First-principles data

Within r2SCAN+U, KMg<sub>2</sub>FeAlSi<sub>3</sub>O<sub>12</sub> (P1) is found to have an electron effective mass at 16° from the b axis of 14 m_e and an effective electron mass at 18° to the a* axis of 24 m_e.